[DFT-PBEsol] NbTi3C2Si2 (space group Pmm2): unit cell volume = 107.9 Å³, number of atoms in the cell = 8
[MACE-MPA-0 (machine-learned potential)] β′-ZnAg: cell volume V (Z = 1) = 32.18 Å³
[DFT-PBEsol] CdMg2CaSe4 (space group Fmmm, #69) (remark: doubtful: it relaxed to a cell whose proportions differ from the given one's by over 8%): conventional cell volume (Z = 4) = 713.6 Å³
[PET-OMat-S (machine-learned potential)] Lu2AlSi2 (space group Immm): cell volume V = 192.5 Å³, number of formula units Z = 2, volume per atom = 19.25 Å³
[DFT-r2SCAN] SnAu3Ag (space group Cm, #8): cell volume V = 185.9 Å³, number of atoms in the cell = 10
[DFT-PBE] galena (PbS) (space group Fm-3m): volume of the unit cell = 216.3 Å³, number of formula units Z = 4, volume per atom = 27.04 Å³
[DFT-r2SCAN] ScF3 (space group Pnma): unit-cell volume (16 atoms) = 170.1 Å³, volume per atom = 10.63 Å³
[DFT-r2SCAN] Al5Ga2Ag (space group Fmmm, #69): conventional cell volume (Z = 4) = 526.3 Å³, volume per atom = 16.45 Å³
[DFT-PBE] LiMgMn2Te4 (space group I-4): unit cell volume (16 atoms) = 507.0 Å³
[r2SCAN+rVV10] ThBiSe (space group P4/nmm, #129): conventional cell volume (6 atoms) = 167.3 Å³, volume per atom = 27.88 Å³
[r2SCAN+rVV10] Li5AsSe (space group R3m): volume of the conventional unit cell (hexagonal axes) = 337.5 Å³, number of formula units Z = 3
[PBE+D3(BJ)] 3R-MoSSe (space group R3m): volume of the unit cell (hexagonal axes, 9 atoms) = 164.7 Å³, volume per atom = 18.31 Å³
[DFT-PBE] LuGeSi (space group I41/amd, #141): conventional cell volume = 466.6 Å³, number of atoms in the cell = 24
[revPBE] Cr2GaC (space group P63/mmc): unit cell volume = 91.60 Å³, number of atoms in the cell = 8
[PET-OMAD-S (machine-learned potential)] Ga2PSb (space group R3m): unit cell volume (hexagonal axes, 12 atoms) = 289.2 Å³
[DFT-HSE06] TaHf5 (space group P-62m, #189): unit cell volume (Z = 1) = 131.6 Å³
[DFT (LDA)] PbGeO2 (space group P4/nmm, #129): cell volume (8 atoms) = 132.1 Å³
[DFT-PBEsol] Rh2FeTi3 (space group P4/mmm, #123): unit cell volume (Z = 1) = 82.59 Å³, volume per atom = 13.77 Å³
[r2SCAN+rVV10] Pr2NaBr6 (space group P-3, #147): unit cell volume = 250.9 Å³, number of formula units Z = 1
[DFT-r2SCAN] GaAuTi4C2 (space group P-6m2, #187): cell volume V = 109.8 Å³, number of atoms in the cell = 8, volume per atom = 13.72 Å³
[PET-OMAD-S (machine-learned potential)] VW2Ge2Si4 (space group C2/m, #12): volume of the unit cell = 245.1 Å³, number of atoms in the cell = 18
[SevenNet-0 (machine-learned potential)] W2NbTa3 (space group P4/mmm, #123): unit-cell volume (6 atoms) = 104.4 Å³
[DFT-PBE] Heusler AlTiCo2: unit cell volume (Z = 4) = 198.4 Å³
[r2SCAN+rVV10] MgPbGe2O6 (space group R-3, #148): unit cell volume (hexagonal axes, Z = 6) = 740.4 Å³, volume per atom = 12.34 Å³
[PET-OMat-S (machine-learned potential)] ScSi2NbO8 (space group I-4m2): cell volume V = 257.7 Å³, number of formula units Z = 2
[DFT-PBE] CeO (space group Fm-3m): unit cell volume = 124.0 Å³, number of formula units Z = 4
[r2SCAN-L] IrTaTi2 (space group P42/mmc, #131): unit cell volume (Z = 2) = 129.7 Å³
[DFT-r2SCAN] HfAlScMgN4 (space group P2/m, #10): cell volume V (8 atoms) = 83.45 Å³
[DFT-r2SCAN] Ba3NAs (space group Pm-3m): unit cell volume (5 atoms) = 158.5 Å³, volume per atom = 31.71 Å³
[DFT-PBEsol] Pb2Li2Se3 (space group C2/m, #12): unit cell volume = 344.4 Å³, number of atoms in the cell = 14
[DFT (LDA)] Al5Mo (space group P6322, #182): unit cell volume = 177.6 Å³, number of formula units Z = 2
[DFT-r2SCAN] In3Hg2Na3Te8 (space group P-4, #81): unit-cell volume = 601.9 Å³, number of formula units Z = 1